Simulation summary

crystal	space group	case	method	adsorption energy of H by BEEF-vdW [eV]	adsorption energy of OH by BEEF-vdW [eV]	adsorption energy of H less that of OH by BEEF-vdW [eV]
NiTi4Si4	Pnma	(021)-oriented surface, slab: large	BEEF-vdW, on RPBE's structures	-0.58	-2.07	1.48